{"formula": "zirconium nickel silicide Zr6Ni16Si7", "sg": "Fm-3m", "xc": "DFT-r2SCAN", "energy above the convex hull [meV/atom]": 0.0, "E_coh [eV/atom]": 5.66, "electronic density of states at the Fermi level N(E_F) [per eV per atom]": 0.56, "bare electronic specific heat coefficient γ [mJ/(mol K²)]": 38.6, "volumetric mass density [g/cm3]": 7.57}
{"formula": "intermetallic Sr3Pd", "sg": "Cmcm", "xc": "r2SCAN+rVV10", "energy above the convex hull [meV/atom]": 14, "E_coh [eV/atom]": 2.89, "electronic density of states at the Fermi level N(E_F) [per eV per atom]": 0.46, "bare electronic specific heat coefficient γ [mJ/(mol K²)]": 4.36, "volumetric mass density [g/cm3]": 3.96}
{"formula": "4H-SiC", "sg": "P63mc", "case": "at 5 GPa", "lab value": "SiC (4H, P63mc) at ambient pressure: linear thermal expansion coefficient = 4 10⁻⁶/K, linear thermal expansion coefficient = 4.2 10⁻⁶/K (in the basal plane), linear thermal expansion coefficient = 4.68 10⁻⁶/K (along c), heat capacity = 27.6 J/(mol K) (298 K); SiC (phase not stated) at ambient pressure: Grüneisen parameter = 0.76 (300 K)", "xc": "PET-OMAD-S (machine-learned potential)", "frequency of the lowest Γ-point optical mode (negative values denote imaginary frequencies) [cm-1]": 185.1, "mean coefficient of linear thermal expansion at T = 300 K [ppm/°C]": 1.962, "linear thermal expansion coefficient perpendicular to the c axis at 300 K [ppm/°C]": 1.599, "linear thermal expansion coefficient parallel to the c axis at 300 K [ppm/°C]": 2.688, "thermodynamic Grüneisen parameter γ_th at 300 K": 0.624, "heat capacity at 300 K under constant pressure [J/(mol K)]": 26.82}
{"formula": "intermetallic PdIn3", "sg": "Pnma", "xc": "DFT-r2SCAN", "energy above the convex hull [meV/atom]": 47, "E_coh [eV/atom]": 3.16, "electronic density of states at the Fermi level N(E_F) [per eV per atom]": 0.30, "bare electronic specific heat coefficient γ [mJ/(mol K²)]": 2.88, "volumetric mass density [g/cm3]": 8.67}
{"formula": "VSbTe4", "sg": "C2/m", "xc": "r2SCAN+rVV10", "energy above the convex hull [meV/atom]": 88, "E_coh [eV/atom]": 3.20, "electronic density of states at the Fermi level N(E_F) [per eV per atom]": 0.37, "bare electronic specific heat coefficient γ [mJ/(mol K²)]": 5.28, "volumetric mass density [g/cm3]": 6.31, "E_form (SOC) [eV/atom]": -0.240}
{"formula": "YIr2Ga2", "sg": "P4/nmm", "xc": "a learned potential, harmonic, on a structure that the potential relaxed and DFT didn't", "MLIP ratio of the top to the bottom of the first phonon gap (1 if gapless)": 1.08, "zero-point energy from a machine-learned potential [meV/atom]": 27.1, "S_vib (298 K, MLIP) [J/(mol K)]": 193.5}
{"formula": "intermetallic Rh2WGa", "sg": "P4/mmm", "xc": "DFT-r2SCAN", "energy above the convex hull [meV/atom]": 15, "E_coh [eV/atom]": 5.87, "electronic density of states at the Fermi level N(E_F) [per eV per atom]": 0.34, "bare electronic specific heat coefficient γ [mJ/(mol K²)]": 3.20, "volumetric mass density [g/cm3]": 13.59, "E_form (SOC) [eV/atom]": -0.439}
{"formula": "YCuSi", "sg": "P63/mmc", "xc": "DFT-r2SCAN", "heat capacity at 50 K and constant volume [J/(mol K)]": 18.6, "heat capacity at 100 K and constant volume [J/(mol K)]": 44.1, "heat capacity at 200 K and constant volume [J/(mol K)]": 63.3, "heat capacity at 298 K and constant volume [J/(mol K)]": 69.0, "heat capacity at 600 K and constant volume [J/(mol K)]": 73.2, "heat capacity at 1000 K and constant volume [J/(mol K)]": 74.4}
{"formula": "SnGeTe3", "sg": "P-31m", "xc": "r2SCAN+rVV10", "heat capacity at 50 K and constant volume [J/(mol K)]": 66.5, "heat capacity at 100 K and constant volume [J/(mol K)]": 99.5, "heat capacity at 200 K and constant volume [J/(mol K)]": 116.5, "heat capacity at 298 K and constant volume [J/(mol K)]": 121.0, "heat capacity at 600 K and constant volume [J/(mol K)]": 124.0, "heat capacity at 1000 K and constant volume [J/(mol K)]": 124.5}
{"formula": "zirconium titanium gallium carbide Zr2Ti2GaC3", "sg": "P63/mmc", "xc": "PET-MAD, by thermodynamic integration", "melting temperature from a universal interatomic potential [K]": 2573, "heat of fusion by a universal potential [kJ/mol]": 360.0, "solid-to-liquid volume change predicted by a foundation-model potential [%]": 5.8}
{"formula": "lithium nickel titanium oxide Li3Ni7TiO11", "sg": "P1", "xc": "harmonic phonons (r2SCAN, with PBEsol+U's Born charges)", "vibrational entropy S_vib at 298 K (r2SCAN) [J/(mol K)]": 385, "isochoric heat capacity at 298 K from r2SCAN harmonic lattice dynamics [J/(mol K)]": 431, "max. phonon frequency at q = 0 (r2SCAN, without NAC) [cm-1]": 624, "lowest zone-center optical phonon frequency from r2SCAN (imaginary modes shown as negative) [cm-1]": 149, "average phonon frequency (r2SCAN) [cm-1]": 343, "E_ZPE (r2SCAN) [meV/atom]": 63.8}
{"formula": "CaAsN", "sg": "P21/m", "xc": "DFT-r2SCAN", "energy above the convex hull [meV/atom]": 68, "E_coh [eV/atom]": 4.04, "electronic density of states at the Fermi level N(E_F) [per eV per atom]": 0.02, "bare electronic specific heat coefficient γ [mJ/(mol K²)]": 0.15, "volumetric mass density [g/cm3]": 3.89}